Simulation summary

crystal  space group  functional  result
AcInTe2  P21/m, No. 11  MACE-MPA-0+D3(BJ) (machine-learned potential)  volume of the unit cell (8 atoms) 256.8 Å³; volume per atom 32.10 Å³
Mn3Se4  Fd-3m, No. 227  PBEsol  conventional cell volume (56 atoms) 1111 Å³